DFT results

crystal; space group; functional; result
N₂NbZr; R-3m; PET-OMAD-S (machine-learned potential); "conventional cell volume (hexagonal axes) 133.3 Å³; number of atoms in the cell 12"
B₃W₂; Imm2; DFT-r2SCAN; "conventional cell volume 97.00 Å³; number of formula units Z 2"
AgAu₅Mg₄; P4/mmm; DFT-r2SCAN; "conventional cell volume 174.8 Å³; number of formula units Z 1"
sphalerite-type CdTe; -; Stillinger-Weber (force field); "conventional cell volume (Z = 4) 275.4 Å³; volume per atom 34.43 Å³"
Ga8AsP3Sb4; C2/m; MACE-MPA-0 (machine-learned potential); "conventional cell volume (32 atoms) 659.3 Å³; volume per atom 20.60 Å³"
Al₄Cu₈IIn₄Te₁₅; P1; HSEsol; "conventional cell volume 912.3 Å³; number of formula units Z 1"
IrNiO₆Sr; P312; r2SCAN+U; "conventional cell volume 117.8 Å³; number of formula units Z 1"
CoIr₂Si₃Ti₃; P3m1; DFT-PBEsol; conventional cell volume (Z = 1) 142.1 Å³
As₃GeNaRh₆; P-6m2; DFT-r2SCAN; "conventional cell volume 167.5 Å³; number of atoms in the cell 11"
LaO₂ScSe; Cmcm; DFT-r2SCAN; "conventional cell volume 362.1 Å³; number of formula units Z 4; volume per atom 18.11 Å³"
CaLa2Cu; R-3m; DFT-r2SCAN; "conventional cell volume (hexagonal axes) 415.8 Å³; number of formula units Z 3"
RbSn3As3; Cmc21; DFT-r2SCAN; "conventional cell volume 908.6 Å³; number of formula units Z 4; volume per atom 32.45 Å³"
fcc Pd; -; rSCAN; conventional cell volume (4 atoms) 59.98 Å³
Ga₂O₄Pb; Cc; SevenNet-l3i5 (machine-learned potential); conventional cell volume (Z = 4) 442.3 Å³
Ba4As3; I-43d; DFT-r2SCAN; "conventional cell volume 995.1 Å³; number of formula units Z 4"
HgMgO₂; R-3m; DFT-r2SCAN; "conventional cell volume (hexagonal axes) 160.0 Å³; number of formula units Z 3"